DFT results

Task: estimate the r2SCAN+rVV10 with HSE06 band edges result for the point defect Naᵢ in alpha-germanium(II) telluride (at the chemical potential limit most favorable to the defect).
Answer: formation energy with Fermi level in mid gap 2.13 eV

Task: estimate the r2SCAN+rVV10 with HSE06 band edges result for Si on N's site in PtN2S2 in C2/m (in equilibrium with the phases into which the crystal would decompose).
Answer: formation energy with Fermi level in mid gap 5.67 eV

Q: What does r2SCAN with HSE06 band edges give for the point defect Oᵢ in natrotantite (Na₂Ta₄O₁₁) (at the chemical potential limit most favorable to the defect) (remark: further charges may be stable)?
A: The formation energy with Fermi level in mid gap is 1.93 eV.

Task: estimate the r2SCAN+rVV10 with HSE06 band edges result for Se on P's site in In4AsP3 in P-43m (in the growth that favours it most) (remark: further charges may be stable).
Answer: formation energy with Fermi level in mid gap -0.18 eV

Task: estimate the r2SCAN+rVV10 with HSE06 band edges result for the point defect W(Ta) in silver tantalum sulfide (Ag₃TaS₄) in P4̄3m (at the chemical potential limit most favorable to the defect).
Answer: formation energy with Fermi level in mid gap 1.83 eV

Q: What does r2SCAN with HSE06 band edges give for interstitial Ge in Bi4Ge3O12 in I-43d (in the growth that favours it most)?
A: The formation energy with Fermi level in mid gap is 2.96 eV.

Task: estimate the r2SCAN with HSE06 band edges result for the point defect N(S) in S1 Se2 Zn3 in Cc (at the chemical potential limit most favorable to the defect).
Answer: formation energy with Fermi level in mid gap 1.49 eV

Q: What does r2SCAN with HSE06 band edges give for S vacancy in CaCu2S2 in P-3m1 (in the growth that favours it most)?
A: The formation energy with Fermi level in mid gap is 2.84 eV.